{"formula": "As in place of Si at the interface of NiSi(100) on Si(111)", "case": "1.3×10¹⁴ per cm²", "xc": "HSE06", "remark": "a nearly equal site gives another shift; an idealized interface; the same calculation in r2SCAN failed its lab check", "change in electron barrier height upon doping [eV]": -0.07}
{"formula": "S in place of Si at the interface of CoSi2(110) on Si(110)", "case": "1.59×10¹⁴ per cm²", "xc": "r²SCAN", "remark": "an idealized interface; this method failed its lab check", "change in electron barrier height upon doping [eV]": -0.08}